First-principles data

Task: estimate the r2SCAN result for C5 Mo1 Zr4 (space group R3̄m).
Answer: total spin moment 0.00 μB per formula unit